1. GdAg14Cd6InSn6Te14Se14 in P1: r2SCAN+rVV10 cell volume 1707 Å³, number of atoms in the cell 56
2. Hg2Zn3Se3Te2 in Cm, monoclinic: GGA-PBEsol conventional cell volume 539.3 Å³, number of formula units Z 2
3. FeCo4Ni3 in P-4m2, tetragonal: MEAM (force field) volume of the unit cell 89.28 Å³, number of atoms in the cell 8
4. Cu2CdSnS2Te2 in Fmm2, orthorhombic: r2SCAN meta-GGA conventional cell volume (Z = 4) 814.9 Å³
5. GeBi2Sb2Se7 in P3m1: rVV10 cell volume V (12 atoms) 338.0 Å³
6. PbSn4S5 in I4/mmm, tetragonal: WC volume of the unit cell (20 atoms) 491.3 Å³
7. MnCo3N in Pm-3m, cubic: r2SCAN meta-GGA cell volume V 52.55 Å³, number of atoms in the cell 5
8. Ac2ThN2H4 in I-4m2, tetragonal: r2SCANh cell volume (18 atoms) 301.7 Å³
9. YZn2Ga2 in Fmmm: BLYP unit cell volume 394.3 Å³, number of atoms in the cell 20, volume per atom 19.71 Å³
10. Ta4ZrNb in P2/m, monoclinic: r2SCAN meta-GGA volume of the unit cell (6 atoms) 112.6 Å³
11. Sr3La3P3TeSe2 in Cm, monoclinic: r2SCAN meta-GGA unit cell volume 733.4 Å³, number of formula units Z 2
12. TiNbMnRu in F-43m, cubic: PET-OMat-S (machine-learned potential) volume of the conventional unit cell 234.7 Å³, number of formula units Z 4, volume per atom 14.67 Å³
13. Ga3Al3P2Sb4 in P3m1, trigonal: GGA-PBEsol cell volume 310.0 Å³, number of formula units Z 1, volume per atom 25.84 Å³
14. LaHg2 in P6/mmm, hexagonal: r2SCAN meta-GGA unit-cell volume (Z = 1) 79.56 Å³
15. CdZn4Se5 in Cm: r2SCAN+rVV10 unit cell volume 472.1 Å³, number of formula units Z 2
16. La2PdPtGe2N2 in P-4m2, tetragonal: PET-OMat-S (machine-learned potential) unit-cell volume 142.6 Å³, number of atoms in the cell 8